| Formula | Space group | System | Theory | Remark | Result | lab value |
|---|---|---|---|---|---|---|
| Zr6Ga3C2N | C2/m, no. 12 | - | r2SCAN | - | lightness in the CIE L*a*b* color space 77; CIELAB a* -2; CIE b* 3; CIE 1976 a,b chroma 3 | - |
| PtSnO4 | I4_1md, no. 109 | - | r2SCAN | - | cell volume per atom 11.5 Å^3/atom | - |
| Cd4SSe2Te | I-42m, no. 121 | bromine on the selenium site, on 1 of 8 sublattice sites | PBEsol | - | substitution energy 0.49 eV | - |
| Cs2NpBr6 | Fm-3m | - | r2SCAN+U | - | mean atoms-in-molecules (AIM) basin volume for Cs 40.8 Å³; mean atoms-in-molecules (AIM) basin volume for Np 19.3 Å³; mean atoms-in-molecules (AIM) basin volume for Br 41.3 Å³ | - |
| RhCu7 | Fm-3m, no. 225 | - | r2SCAN | - | modulus of rigidity 56.4 GPa; modulus of elasticity in tension 153 GPa; Poisson ratio (ν) 0.35; crystallographic density D_x 9.62 g/cc; bulk modulus 176 GPa; universal anisotropy 1.8 | - |
| glassy 25Ta2O5·39.5SiO2·28.9ZrO2·6.6Y2O3 | - | - | r2SCAN+rVV10 | a learned potential made the glass | phonon heat capacity C_v(500 K) in the harmonic approximation 0.477 kJ/(kg K); phonon heat capacity C_v(600 K) in the harmonic approximation 0.497 kJ/(kg K) | - |
| Sc2BiSb | P3m1, no. 156 | superlattice period 2 + 2 | r2SCAN | - | theoretical E_gap 0.00 eV | - |
| Nb7Ge | Pm-3, no. 200 | - | r2SCAN | - | magnetization M 0.00 μB/atom | - |
| BaAuScTe3 | C2/m, no. 12 | - | r2SCAN+rVV10 | - | DOS at the Fermi level (SOC included) 0.008 per eV per atom | - |
| hexagonal WC (10-10) with a tetragonal Mo2N (100) overlayer | - | - | r2SCAN+rVV10 | - | work per unit area to separate the interface into two free surfaces 5.97 J/m²; closest atomic contact across the interface 2.15 Å; work function of Mo2N minus that of WC -1.49 eV | - |
| CsGdSiS4 | P212121 | - | r2SCAN+rVV10 and HSE06 | - | effective e_33 along the optimum direction 0.01 C/m2; effective d_33 along the optimum direction 0.1 pC/N; largest shear component of the piezoelectric strain tensor 2.6 pC/N; magnitude of the hydrostatic piezoelectric strain constant 0.0 pC/N; piezoelectric voltage constant g_33 maximized over crystal orientation 0.8 mV m/N; square of the maximum thickness-mode electromechanical coupling factor 0.0 % | - |
| Zr2Cu3Zn4 | Fmmm, no. 69 | - | r2SCAN | - | mean atoms-in-molecules (AIM) charge on Zr 1.41 e; mean atoms-in-molecules (AIM) charge on Cu -0.53 e; mean atoms-in-molecules (AIM) charge on Zn -0.31 e | - |
| InTe (indium monotelluride) | R3m, no. 160 | - | PET-MAD-S 1.6+D3(BJ) (machine-learned potential) | without LO-TO splitting | highest optical phonon frequency at Γ 207 cm⁻¹ | - |
| Hg5I2 | C2/m, no. 12 | - | r2SCAN+rVV10 | - | mean atoms-in-molecules (AIM) charge on Hg 0.12 e; mean atoms-in-molecules (AIM) charge on I -0.30 e | - |
| crystalline NbRu/a-ZrO2 interface, with 2 interfacial O atoms per nm² | - | - | r2SCAN | a learned potential made the glass; this method failed its lab check | effective work function (EWF) 4.036 eV | - |
| InY4Ga3 | P4/mmm, no. 123 | - | r2SCAN | - | formation enthalpy -0.64 eV/atom | - |
| Lu3Sb3TeO12 | P1, no. 1 | - | r2SCAN+D3(BJ) | - | cell volume per atom 13.4 Å^3/atom | - |
| KLi2SiF8 | P-1 | - | r2SCAN | - | effective electron mass along a direction 6° from [010] 4.5 m_0; electron effective mass at 5° from the a axis 18 m_0 | - |
| Cs2WBr6 | Fm-3m | - | r2SCAN+U+rVV10 | - | formation enthalpy -1.35 eV/atom | formation enthalpy -1132 kJ/mol (single crystal, 298 K) |
| Ba3ZnSi3 | Imm2 | - | r2SCAN | - | Ba-5d N(E_F) per eV per Ba atom 0.31; Zn-3d N(E_F) per eV per Zn atom 0.002; Si-3p N(E_F) per eV per Si atom 0.088 | - |
| C19H15N3O | P-1, no. 2 | - | HSE06 | - | theoretical smallest valence-to-conduction band separation at the same k-point 3.95 eV; theoretical electronic band gap E_g with SOC included 3.94 eV | - |
| Ba4AuSb2 | R-3m | - | r2SCAN+rVV10 | - | modulus of rigidity 12.8 GPa; modulus of elasticity in tension 33.8 GPa; Poisson ratio (ν) 0.32; crystallographic density D_x 5.93 g/cc; bulk modulus 31.0 GPa; universal anisotropy 0.13 | - |
| 4H-silicon carbide | - | biaxial ε_∥ = -1.2%, (0001) plane | HSE06 | - | theoretical E_gap 3.14 eV | unstrained SiC (4H, P63mc): band gap 3.2 eV (indirect) |
| Y3Ag2Al3 | Cmcm, no. 63 | - | r2SCAN | - | interband ε_2 at 0.5 eV 74; interband ε_2 at 0.75 eV 57; interband ε_2 at 1 eV 42; interband ε_2 at 1.25 eV 25; interband ε_2 at 1.5 eV 19; interband ε_2 at 2 eV 13 | - |